Simulation summary

| Formula | Symmetry | System | Functional | Remark | Result |
|---|---|---|---|---|---|
| melilite-type Ba2MnO7Si2 | - | - | r²SCAN+U shifted to the HSE06 gap | - | direct absorption edge (α = 1 μm⁻¹) 5.86 eV; calculated E_onset − Eg 1.45 eV; direct absorption edge (α = 10 μm⁻¹) 6.97 eV; absorption coefficient at 589 nm from direct transitions 0.00 per μm; ideal solar cell efficiency η (thickness L = 0.5 μm, direct absorption) 0.0 % |
| tetragonal RuSiY | P4/nmm | - | PBEsol | - | minimum optical phonon frequency ω_min at the Γ point (imaginary modes negative) 130.6 cm⁻¹; phonon-induced electrical resistivity parallel to the basal plane at 300 K 40.82 uOhm cm; c-axis resistivity due to electron-phonon scattering at 300 K 37.24 uOhm cm; electron-phonon interaction constant lambda 0.374; conduction-electron mean free path at 300 K 4.119 nm |
| monoclinic Ga3Mg3Ni | C2/m | - | r2SCAN | - | interband ε2 at 0.5 eV 73; interband ε2 at 0.75 eV 35; interband ε2 at 1 eV 29; interband ε2 at 1.25 eV 28; interband ε2 at 1.5 eV 21; interband ε2 at 2 eV 16 |
| Ta4Nb2C5 | R-3m | - | r²SCAN, from the Fermi surface | - | mean plasma frequency 4.27 eV |
| monoclinic CoO10P2Ti2 | P2_1/c | - | r²SCAN+U | - | μ_Co 2.63 Bohr magnetons |
| rhombohedral ordered CaNiSi0.75Ge0.25 | R3 | keeping the Ca4Pt4Si3Ge lattice | r2SCAN | - | calculated band gap 0.00 eV |
| trigonal C2SiV | P3m1 | - | LDA | - | density of electronic states g(E) within roughly 0.4 eV on either side of the Fermi level 0.395 states/eV per atom |
| monoclinic BrHK2O | P2_1/m | (001) surface plane, K termination above Br, from the bulk band edges | r2SCAN | - | VBM depth below vacuum 4.75 eV |
| non-crystalline Pb-Ba-Bi-O (cation ratio Pb:Ba:Bi = 50:40:10) | - | - | r²SCAN+rVV10 | a learned potential made the glass | dens. 6.96 g/cm3 |
| hexagonal LiNa2Sb | P6_3/mmc | - | r²SCAN+rVV10 | - | E above hull 0.0 meV per atom; energy of cohesion 2.30 eV per atom; mass per unit volume 2.85 g/cm3; energy of formation including the spin-orbit interaction -0.627 eV per atom |
| triclinic O12Pb3Yb4 | P-1 | - | r2SCAN | - | E above hull 0.0 meV per atom; energy of cohesion 4.99 eV per atom; mass per unit volume 9.74 g/cm3; energy of formation including the spin-orbit interaction -2.305 eV per atom |
| trigonal Cl6CsNaPa | P-31c | - | r²SCAN+rVV10 | - | electron effective mass for density of states calculations 26 m0; effective conduction band density of states (300 K) 3.4e+21 cm⁻³; gap to the next-higher conduction band in the same spin channel 0.00 eV; opposite-spin CB edge relative to the overall CB minimum 0.34 eV; valence-band density-of-states effective mass 23 m0; Nv at 300 K 2.7e+21 cm⁻³ |
| Fm-3m NdSe(100) on Fm-3m SrS(100) | - | - | r²SCAN+rVV10 | this method failed a lab check: work of separation | ideal work of separation 1.27 J/m² |
| rhombohedral Cl5Fr4Na | R-3m | - | r²SCAN + spin-orbit coupling | - | VB spin splitting 0.00 meV; α (VB spin splitting) 0.00 eV Å; conduction-band spin splitting 0.00 meV; linear spin-splitting coefficient of the conduction band 0.00 eV Å |
| MoMn3C | P4/mmm | double counting: fixed, bands: r2scan, kelvin: 600 | r²SCAN+DMFT at 600 K with a fixed double counting | - | spectral weight on magnetic ions normalised to the total at the poorer edge of the DMFT energy gap, assigned 0 if there is no gap or a broad band sets it 0.00 % |
| monoclinic As7PS12 | Pm | - | rev-vdW-DF2 | - | harmonic average of the effective mass of holes over crystal directions 0.986 m0 |
| rhombohedral RhSr | R-3m | - | r²SCAN+rVV10 | - | first-neighbor distance r(Rh–Rh) 2.48 Å; closest Sr–Rh contact distance 3.20 Å |
| Nb3GaSi5 | P3121 | (20-21) surface | r2SCAN | - | surface energy 2.08 J/m² |
| ZnGa2SiAs4 | I-42m | Zn on Ga's site | HSE06 | - | E(0/-1) - E_VBM 0.02 eV; E_CBM - E(0/-1) 1.66 eV |
| cubic La7Zn | Fm-3m | - | r2SCAN | - | atomic volume 33.0 A^3/atom |
| orthorhombic Au3Bi2Mg8 | Cmmm | (010) surface plane, 14.6 Å thick film | PBEsol | - | density of electronic states g(E) within roughly 0.2 eV on either side of the Fermi level 0.369 states/eV per atom |
| hexagonal C2CdGeZr4 | P-6m2 | - | PBEsol | - | density of electronic states g(E) within roughly 0.2 eV on either side of the Fermi level 0.523 states/eV per atom |
| MnFeCo3Ni3 | Pmmm | - | PBEsol | - | density of electronic states g(E) within roughly 0.4 eV on either side of the Fermi level 1.243 states/eV per atom; DOS spin polarization near EF -1.27 %; maximum atom-resolved spin moment 2.694 Bohr magnetons |
| pyrochlore lanthanum hafnate | Fd-3m | - | r²SCAN+D3 | - | E_f -3.88 eV per atom |
| MgB2GeO6 | R-3 | +3% biaxial strain in the (11-20) plane | HSE06+BSE | - | lowest direct exciton binding energy 0.754 eV; energy of the first bright exciton 5.495 eV; n at 589 nm including e–h interaction 1.846 |
| Sr4AlRuO8 | Cmmm | - | r2SCAN | - | mean Sr on-site force constant 124 N/m; mean Al on-site force constant 256 N/m; mean Ru on-site force constant 621 N/m; mean O on-site force constant 179 N/m |
| rhombohedral Al2CNOSc | R-3m | - | r²SCAN shifted to the HSE06 gap | - | zero-frequency electronic refractive index 2.45; ε_inf 6.01; 589 nm refractive index 2.65; long-wavelength refractive-index anisotropy 0.012; optical birefringence at 589 nm 0.052; direct absorption edge (α = 1 μm⁻¹) 2.79 eV |
| monoclinic O12Sr6Tc2Zn | C2/m | - | r2SCAN | - | Vzz(Zn) -3.34 ×10²¹ V/m²; EFG asymmetry (Zn) 0.08; absolute value of the nuclear quadrupole coupling constant of zinc 9.86 MHz; maximum zinc nuclear quadrupole resonance (NQR) frequency 2.95 MHz; Vzz(Tc) -3.30 ×10²¹ V/m²; EFG asymmetry (Tc) 1 |
| alpha-mercurous molybdate | - | - | r²SCAN+rVV10 | - | electron effective mass for density of states calculations 2.6 m0; effective conduction band density of states (300 K) 1e+20 cm⁻³; energy separation to the next conduction band 0.00 eV; hole effective mass mh* 0.66 m0; valence-band density-of-states effective mass 1.1 m0; Nv at 300 K 2.8e+19 cm⁻³ |
| rhombohedral Mg2O6SnZr | R3 | - | r2SCAN | without LO-TO splitting | ω_max(Γ) 723 cm⁻¹ |
| monoclinic As2BaO8Zn2 | P2_1/c | point defect As_{Zn}, site 4e, (x, y, z) = (0.43, 0.08, 0.72), μ limit with the lowest defect E_form | r²SCAN with HSE06 band edges | further charges may be stable | defect formation energy with EF halfway between the VBM and CBM 1.05 eV |
| orthorhombic Ga5MnV6 | Cmmm | - | r2SCAN | - | closest Mn–Ga contact distance 2.61 Å; first-neighbor distance r(Ga–Ga) 2.64 Å; closest V–Ga contact distance 2.64 Å; first-neighbor distance r(V–V) 2.64 Å |